Calculated properties

r2SCAN predicts that TlBa$_2$YO$_5$ (Cmc2$_1$, #36) has an energy above the hull (EAH) of 27 meV atom⁻¹, a cohesive energy of 5.28 eV/atom, a crystal density of 7.05 g/cm^3 and a spin-orbit-corrected formation energy per atom of -2.551 eV/atom.
r2SCAN+rVV10 predicts that Cs2Mg3Br8 (C2/m) has an energy above the hull (EAH) of 70 meV atom⁻¹, a cohesive energy of 3.24 eV/atom and a crystal density of 3.62 g/cm^3.
Measurements on B4C (R-3m) find a density of 2.52 g/cm³ (pore-free). Measurements on B4C (rhombohedral, R-3m) find a cohesive energy of 6.36 eV per atom (atomization energy from thermochemical data at 298 K). r2SCAN gives tetraboron carbide (Cm, #8) an energy above the hull (EAH) of 0.0 meV atom⁻¹, a cohesive energy of 6.60 eV/atom and a crystal density of 2.54 g/cm^3.
r2SCAN predicts that AlRhO$_3$ (P6$_3$/mmc, #194) has an energy above the hull (EAH) of 39 meV atom⁻¹, a cohesive energy of 5.59 eV/atom and a crystal density of 5.98 g/cm^3.